r2SCAN meta-GGA run on TbZr2Te4 (space group C2/m) finished: unit-cell volume = 418.6 Å³, number of atoms in the cell = 14
PET-OMat-S (machine-learned potential) run on HfZrGe2O8 (space group P422) finished: unit-cell volume = 126.0 Å³, number of formula units Z = 1
GFN1-xTB (tight binding) run on GaAs (space group P6_3/mmc) finished: unit-cell volume (Z = 2) = 79.25 Å³
r2SCAN meta-GGA run on BiRuTcO6 (space group P312) finished: unit-cell volume (9 atoms) = 115.6 Å³
r2SCAN+rVV10 run on Nd3Cu3Sb4 (space group R-3m) finished: unit-cell volume (hexagonal axes, Z = 3) = 731.7 Å³
r2SCAN meta-GGA run on CoNi2OsIr2Pt4 (space group P4mm) finished: unit-cell volume (10 atoms) = 137.0 Å³
HSE06+D3(BJ) run on Zr2TiSnS6Se2 (space group Cm) finished: unit-cell volume (Z = 2) = 515.1 Å³
MACE-MPA-0 (machine-learned potential) run on TaVCo6 (space group Pmm2) finished: unit-cell volume (Z = 1) = 93.63 Å³, volume per atom = 11.70 Å³